DFT-r2SCAN run on SnSi3 (space group Cmcm), -0.75% biaxial strain in the (100) plane finished: DOS within ~0.2 eV of EF = 0.118 states/eV per atom, average in-plane stress (σxx + σyy)/2 (tensile > 0) = -1.048 GPa
DFT-r2SCAN run on Ti-Zn-In compound Ti₄ZnIn₃ (space group #123) (remark: metallic, and in good metals electrons carry most of the heat) finished: Pugh's ductility index (B/G) = 1.57, longitudinal wave speed cL = 5.27 km s⁻¹, transverse speed of sound = 3.10 km s⁻¹, average sound velocity = 3.43 km s⁻¹, Debye temperature (ΘD) = 389 K, minimum lattice thermal conductivity = 0.92 W/mK
MS2 run on beryllium cadmium telluride BeCd₃Te₄ (space group #121) finished: V/N = 31 A^3/atom
DFT-r2SCAN run on Ba₃Sc₂Ge₄O₁₄ (space group #5) finished: electron density-of-states effective mass = 0.47 m_e, electron effective density of states (Nc) at 300 K = 8.1e+18 per cm³, CB1–CB2 separation = 1.63 eV, effective mass of a hole (m*h) = 20 m_e, m*_DOS,h = 13 m_e, valence band effective density of states Nv at 300 K = 1.2e+21 per cm³
DFT-r2SCAN run on Yb-Cu compound YbCu₂ (space group #74) finished: Im ε_inter at ħω = 3 eV = 8.5, Im ε_inter at ħω = 5 eV = 4.2
DFT-r2SCAN run on Cd2Ge2AsP3 (space group C2) finished: slope of Eg(T) at T = 300 K = -0.29 meV/K, zero-point renormalization of the band gap = -67 meV, vibrational correction to the energy gap at 300 K including zero-point motion = -118 meV, Eg(300 K) − Eg(0 K) = -51 meV, Tr(ε∞)/3 = 11.50
DFT-HSE06 run on thallium copper rhodium bromide Tl₂CuRhBr₆ (space group #225) finished: calculated E_gap = 1.0 eV
DFT-r2SCAN run on TiTaCu2Si4 (space group P4mm) finished: CIELAB lightness = 78, redness (a*) = 4, colour coordinate b* = 2, chroma in the CIE L*a*b* colour space = 5